First-principles data

Calculations on Fr5Ce2F12 (C2/m) with hybrid DFT (HSE06) yield a calculated energy gap of 0.16 eV.
With r2SCAN+rVV10, we obtain for Hf3P4 (C2/m) a calculated energy gap of 0.00 eV.
With hybrid DFT (HSE06), we obtain for Cs2NaAsF6 (Fm-3m) a calculated energy gap of 6.01 eV.
Calculations on Li5NI2 (Immm) with DFT (r2SCAN) yield a calculated energy gap of 2.84 eV.
With DFT (r2SCAN), we obtain for Zr2TcIn (Fm-3m) a calculated energy gap of 0.00 eV.
Calculations on Ti4V9Al11 (Cmmm) with DFT (r2SCAN) yield a calculated energy gap of 0.00 eV.
Calculations on CrGa (Cmcm) with DFT-LDA yield a calculated energy gap of 0.00 eV.
Calculations on Bi4Nb10WTcO36 (P-1) with r2SCANh yield a calculated energy gap of 2.09 eV.